Compound	Space group	Theory	Result
monoclinic ordered CrAl0.5In0.5Se3	Cm, no. 8	r2SCAN+rVV10	unit cell volume 463.4 Å³; number of atoms in the cell 20; volume per atom 23.17 Å³
spinel CdSc2Se4	-	DFT-r2SCAN	unit cell volume 1434 Å³; number of formula units Z 8
SrCaBiSbO6	P222	DFT-r2SCAN	cell volume V 576.0 Å³; number of formula units Z 4; volume per atom 14.40 Å³
rhombohedral Y2V2Co15	R-3m, no. 166	DFT-r2SCAN	conventional cell volume (hexagonal axes, Z = 3) 726.8 Å³; volume per atom 12.75 Å³
RuCo6Ni	P4/mmm	SevenNet-0 (machine-learned potential)	volume of the conventional unit cell 89.04 Å³; number of atoms in the cell 8
trigonal Bi2O3	P-3m1, no. 164	revTPSS	unit cell volume 76.84 Å³; number of atoms in the cell 5
monoclinic ordered Y3PSe0.5S1.5	C2/m, no. 12	DFT-r2SCAN	unit cell volume (24 atoms) 533.3 Å³; volume per atom 22.22 Å³
hexagonal ordered In0.5Ga0.5Se	P-6m2, no. 187	r2SCAN+D3(BJ)	unit cell volume (8 atoms) 215.2 Å³
GaAl2As2P	Cm	GFN1-xTB (tight binding)	cell volume V (Z = 2) 265.0 Å³
alpha-cristobalite GeO2	-	DFT-PBE	volume of the conventional unit cell (12 atoms) 188.6 Å³
orthorhombic MnV2O5	Cmcm, no. 63	DFT-HSE06	unit cell volume (Z = 4) 421.4 Å³
tetragonal CsTlMnCl4Br2	I-4m2, no. 119	DFT-HSE06	unit-cell volume (18 atoms) 556.3 Å³
orthorhombic ZrWC2	Pmm2, no. 25	MACE-MPA-0 (machine-learned potential)	cell volume 46.58 Å³; number of formula units Z 1
orthorhombic NbW	Cmmm, no. 65	OFR2	unit cell volume (Z = 2) 66.07 Å³
Sc3FeC4	Immm	DFT-r2SCAN	unit cell volume (16 atoms) 179.8 Å³
matlockite-type BaFI	-	CHGNet 0.3.0 (machine-learned potential)	conventional cell volume (6 atoms) 184.2 Å³; volume per atom 30.70 Å³
SnTiO2Se	Pmm2	revTPSS	unit-cell volume (Z = 1) 85.95 Å³
CsTlGeCl5Br	Imm2	PET-MAD-S 1.6 (machine-learned potential)	conventional cell volume (Z = 2) 524.8 Å³
tetragonal Zr2TaSi2	P4/mbm, no. 127	DFT-r2SCAN	unit cell volume (Z = 2) 176.2 Å³
orthorhombic In2AlAs3	Imm2, no. 44	DFT-PBEsol	volume of the conventional unit cell 314.2 Å³; number of formula units Z 2; volume per atom 26.18 Å³
monoclinic ordered Mg0.4Cd0.6Se0.4S0.6	Cm, no. 8	DFT-r2SCAN	volume of the conventional unit cell 511.9 Å³; number of atoms in the cell 20; volume per atom 25.60 Å³
tetragonal RbK2OCl	P4/mbm, no. 127	SCAN0	conventional cell volume 273.5 Å³; number of formula units Z 2
orthorhombic Sn2GePb	Pmm2, no. 25	DFT-PBEsol	unit-cell volume 132.8 Å³; number of atoms in the cell 4; volume per atom 33.20 Å³
monoclinic Cu2HgSnSeS3	Cm, no. 8	MACE-MPA-0 (machine-learned potential)	volume of the conventional unit cell 365.1 Å³; number of atoms in the cell 16
hexagonal InGaO3	P63/mmc, no. 194	DFT-PBEsol	unit cell volume (10 atoms) 117.5 Å³; volume per atom 11.75 Å³
Mg2HfZrNi4	Cmmm	PET-OMat-S (machine-learned potential)	cell volume 243.0 Å³; number of formula units Z 2; volume per atom 15.19 Å³
tetragonal CoRu3Sn8	P422, no. 89	MACE-MPA-0 (machine-learned potential)	conventional cell volume (12 atoms) 234.5 Å³
LiNiAlBr6	C2	DFT-r2SCAN	conventional cell volume (Z = 2) 462.4 Å³; volume per atom 25.69 Å³
rhombohedral UTi2	R3m, no. 160	r2SCAN+D4	cell volume (hexagonal axes) 165.2 Å³; number of formula units Z 3; volume per atom 18.36 Å³
hexagonal CaAlPO	P63mc, no. 186	PET-MAD-S 1.6+D3(BJ) (machine-learned potential)	volume of the unit cell (8 atoms) 137.8 Å³; volume per atom 17.22 Å³
orthorhombic Zn2SnO4	Cmmm, no. 65	DFT-r2SCAN	unit-cell volume 164.7 Å³; number of formula units Z 2
monoclinic Sc2S2O6ClF	Pm, no. 6	DFT-r2SCAN	volume of the conventional unit cell (12 atoms) 192.8 Å³; volume per atom 16.06 Å³